Crystal  Space group  Functional  Result
CuCoS₂  P2₁/m, no. 11  N12  volume of the conventional unit cell 124.1 Å³; number of atoms in the cell 8
HgCd₆Se₅Te₂  R3m, no. 160  PET-MAD-S 1.6 (machine-learned potential)  volume of the unit cell (hexagonal axes, 42 atoms) 1288 Å³
Mn₃Mo  Immm, no. 71  OFR2  unit-cell volume (8 atoms) 96.89 Å³
N₃S₃Cl₃  P2₁/m, no. 11  r2SCAN+D4  unit cell volume 371.0 Å³; number of atoms in the cell 18